Simulation summary

formula	symmetry	functional	K0 [GPa]
Ba5P2OS	Cmc21	r2SCAN+rVV10	36
FePdNi	I4mm	r2SCAN	188
Nb2Pd9Zn	P4/mmm	r2SCAN	195
ZrZn2In	P4/mmm	r2SCAN	102
CrV3O8	P-1	r2SCAN+U	167
Y2Au6Si3	P-62m	r2SCAN	113
Mg2Al3VS8	R-3m	r2SCAN	87
TaWC	P-3m1	PBEsol	300
As2O2S	P21/c	r2SCAN+rVV10	20
AgCu2SiSe4	I-42m	r2SCAN	68
Sr3NiGa3	C2/m	r2SCAN	36
CaMnSe2	P-4m2	r2SCAN	42